DFT results

Within Stillinger-Weber (force field), Zn3Cd3S2SeTe3 (No. 8) is found to have a conventional cell volume of 647.4 Å³ and a number of formula units Z of 2.